{"formula": "monoclinic VNaCs₂O₄", "sg": "P2₁/m", "xc": "r²SCAN", "high-frequency dielectric constant": 2.93, "phonon contribution to the static permittivity": 5.11, "refractive index": 1.71, "birefringence": 0.023, "R (below Eg)": 0.069, "electronic polarizability [Å³ per formula unit]": 14.5}
{"formula": "cubic ordered In₀.₇₅Al₀.₂₅Sb", "sg": "P-43m", "case": "at 300 K", "xc": "r²SCAN+rVV10", "median MFP of heat-carrying phonons [nm]": 240, "v_median of heat-carrying phonons [km s⁻¹]": 1.9, "median relaxation time of heat-carrying phonons [ps]": 130}
{"formula": "rhombohedral Nb₂Ti₂CN₃", "sg": "R-3m", "case": "spin-orbit: if heavy", "xc": "r²SCAN with the coupling to phonons", "linear specific heat coefficient γel (r2SCAN, incl. any SOC correction) [mJ/(mol K²)]": 14.72}
{"formula": "Ag2FeF5", "sg": "Immm", "xc": "r²SCAN+U", "atomic volume [Å3/atom]": 13.8}
{"formula": "rhombohedral Al₇Au₃Ho", "sg": "R-3c", "xc": "r²SCAN", "elastic modulus c11 [GPa]": 185, "elastic modulus c12 [GPa]": 75.9, "elastic modulus c13 [GPa]": 67.7, "elastic modulus c33 [GPa]": 245, "elastic modulus c44 [GPa]": 82.8, "elastic modulus c14 [GPa]": -2.0}
{"formula": "monolayer BiOBr on ZrSiSe", "xc": "r²SCAN+rVV10", "work per unit area to rigidly separate the interface [J m⁻²]": 0.225, "vertical distance between the monolayer and the surface [Å]": 3.424, "work function Φ of the contact [eV]": 4.906, "vacuum level shift on adding the 2D layer [eV]": -0.028}
{"formula": "TlCu3O2", "sg": "P2", "xc": "r²SCAN", "atomic volume [Å3/atom]": 16.1}
{"formula": "monoclinic InCu₂BaSe₃S", "sg": "Cm", "case": "-4.5% uniaxial strain along [010]", "xc": "HSE06", "D(E) averaged from about 0.2 eV below to about 0.2 eV above EF [states/eV per atom]": 0.324}
{"formula": "triclinic Ti₅Cu₂S₁₀", "sg": "P-1", "xc": "r²SCAN", "ΔEf [eV per atom]": -1.34}
{"formula": "BeZnTe2", "sg": "Pna21", "xc": "MACE-MPA-0+D3(BJ) (machine-learned potential)", "ΔEf [eV per atom]": -0.34}
{"formula": "rhombohedral BiSr₂Cl", "sg": "R-3m", "xc": "AM05", "calculated lowest direct bandgap [eV]": 0.764}
{"formula": "rhombohedral Ga₄Pd₂RhY", "sg": "R-3m", "xc": "r²SCAN", "intensity reflection coefficient at 450 nm [%]": 44, "intensity reflection coefficient at 550 nm [%]": 48, "intensity reflection coefficient at 633 nm [%]": 54, "intensity reflection coefficient at 650 nm [%]": 55}
{"formula": "monoclinic PtBa₂Si", "sg": "P2₁/m", "xc": "r²SCAN", "EFG Vzz (Si) [×10²¹ V/m²]": -2.31, "asymmetry parameter η of the Si EFG tensor": 0.08}
{"formula": "Pt4Si", "sg": "P4/nmm", "case": "(113) surface", "xc": "r²SCAN", "surface energy [J m⁻²]": 1.65}
{"formula": "AsSb2Te4", "sg": "R-3m", "xc": "BEEF-vdW", "D(E) averaged from about 0.2 eV below to about 0.2 eV above EF [states/eV per atom]": 0.557, "elastic constant C11 [GPa]": 33.17, "elastic constant C12 [GPa]": 48.69, "elastic constant C13 [GPa]": 16.17, "elastic constant C33 [GPa]": 23.63, "elastic constant C44 [GPa]": 1.50}
{"formula": "cubic GaP (100)/rhombohedral La₄Ti₃O₁₂ (10-14)", "xc": "r²SCAN+rVV10", "separation work [J m⁻²]": 1.19, "shortest film–substrate distance [Å]": 1.86, "interface dipole Δ [eV]": 1.78}
{"formula": "tetragonal GaPd₆Ge", "sg": "I-42m", "xc": "r²SCAN", "intensity reflection coefficient at 450 nm [%]": 55, "intensity reflection coefficient at 550 nm [%]": 61, "intensity reflection coefficient at 633 nm [%]": 61, "intensity reflection coefficient at 650 nm [%]": 62}
{"formula": "hexagonal BeMn₆Nb₆Si₃As₂", "sg": "P-6", "xc": "r²SCAN", "crystal density [g/cc]": 7.17, "signed distance to the hull of all other phases (positive above) [meV atom⁻¹]": -5, "cohesive energy of the solid [eV per atom]": 5.06, "electronic density of states at the Fermi level N(EF) [per eV per atom]": 0.57}
{"formula": "rhombohedral Mn₄NbHf", "sg": "R3m", "case": "double counting: fixed, bands: r2scan, kelvin: 600", "xc": "r²SCAN+DMFT at 600 K with a fixed double counting", "magnetic-ion character at the poorer band edge in DMFT, set to 0 if gapless or if a wide band determines the gap [%]": 0.00}
{"formula": "Sr2GaGeN", "sg": "P21/m", "case": "at 300 K", "xc": "r²SCAN", "lattice thermal conductivity along the a axis within a single 100 nm grain [W m-1 K-1]": 2.3, "b-axis lattice thermal conductivity of a single 100 nm grain [W m-1 K-1]": 4.1, "lattice thermal conductivity along the c axis within a single 100 nm grain [W m-1 K-1]": 1.6}
{"formula": "glassy SiCaOx (Si:Ca = 70:30)", "xc": "r²SCAN+rVV10", "remark": "a learned potential made the glass; this method failed its lab check; its conductivities tend to be low", "harmonic (Allen-Feldman) thermal conductivity at 100 K [W m-1 K-1]": 0.427, "harmonic (Allen-Feldman) thermal conductivity at 150 K [W m-1 K-1]": 0.577, "harmonic (Allen-Feldman) thermal conductivity at 200 K [W m-1 K-1]": 0.677, "harmonic (Allen-Feldman) thermal conductivity at 250 K [W m-1 K-1]": 0.748, "harmonic (Allen-Feldman) thermal conductivity at 400 K [W m-1 K-1]": 0.871, "harmonic (Allen-Feldman) thermal conductivity at 500 K [W m-1 K-1]": 0.915}
{"formula": "monoclinic SnSi₆C", "sg": "Pm", "case": "-2.25% biaxial strain in the (100) plane", "xc": "HSE06", "calculated bandgap [eV]": 0.00}
{"formula": "tetragonal Dy₂Eu₃Si₃", "sg": "P4/mbm", "xc": "r²SCAN", "remark": "4f moments left out; the magnetic order is undecided", "largest atomic magnetic moment [μ_B]": 7.01, "μ0M [T]": 1.18, "unsigned degree of spin polarisation at EF [%]": 57, "FM stabilisation energy against the most favourable competing order [meV per magnetic atom]": 3}
{"formula": "monoclinic Ce₂LiRb₃O₆", "sg": "C2/m", "xc": "r²SCAN", "calculated minimum direct energy gap [eV]": 2.67}
{"formula": "tetragonal ZnBa₃ON₂", "sg": "P4/mmm", "case": "K_Ba, site 1a at 0 0 0, in the growth that favours it most", "xc": "r²SCAN with HSE06 band edges", "charge-state 0 formation energy (EF at the VB maximum) [eV]": 1.83, "charge-state -1 formation energy (EF at the VB maximum) [eV]": 1.84}
{"formula": "beta′-molybdenum(VI) oxide", "sg": "P2₁/c", "xc": "Boltzmann equation in the hybrid HSE06", "κC/(κP + κC) at room temperature (phonon BTE, HSE06) [%]": 21.80, "κL,max/κL,min at room temperature (HSE06, BTE)": 2.44, "phonon thermal conductivity κph in the direction where it is lowest, from the Boltzmann equation with HSE06 at room temperature [W m-1 K-1]": 3.08, "mean phonon Γ/ω (HSE06, 300 K) [%]": 3.6, "HSE06 lattice thermal conductivity κ_lat at room temperature, averaged over x, y and z [W m-1 K-1]": 4.74}
{"formula": "Ni6Zn2CN", "sg": "P4/mmm", "xc": "r²SCAN", "elastic modulus c11 [GPa]": 382, "elastic modulus c12 [GPa]": 132, "elastic modulus c13 [GPa]": 132, "elastic modulus c33 [GPa]": 381, "elastic modulus c44 [GPa]": 45.2, "elastic modulus c66 [GPa]": 44.7}
{"formula": "La2EuPt3Pb3", "sg": "Amm2", "xc": "r²SCAN", "plasma frequency ωp [eV]": 2.00, "root-mean-square Fermi velocity [×10⁵ m/s]": 2.89, "figure of merit ρ0λ [×10⁻¹⁶ Ω m²]": 38.9, "plasma frequency along the direction where it is lowest [eV]": 1.67, "largest intraband plasma frequency [eV]": 2.37, "ρλ product along the best axis [×10⁻¹⁶ Ω m²]": 29.0}
{"formula": "AcAl2", "sg": "P6/mmm", "xc": "r²SCAN", "400–700 nm absorption cross section per volume of a sphere in water in the small-particle limit [μm²/μm³]": 13, "700–1350 nm absorption cross section per volume of a sphere in water in the small-particle limit [μm²/μm³]": 5.3}
{"formula": "tetragonal InAu₂Ag", "sg": "P4/mmm", "xc": "r²SCAN", "lowest zone-center optical phonon frequency (negative if imaginary) [1/cm]": 21.54}
{"formula": "monoclinic Sb₂OSe₂", "sg": "C2/m", "xc": "MACE-MPA-0+D3(BJ) (machine-learned potential)", "Hill-averaged shear modulus GH [GPa]": 14.05, "polycrystalline Young's modulus (Hill) [GPa]": 35.63, "νH": 0.268}
{"formula": "tetragonal CsTlSe₂H₂", "sg": "I4/m", "xc": "r²SCAN+rVV10", "calculated bandgap [eV]": 2.14}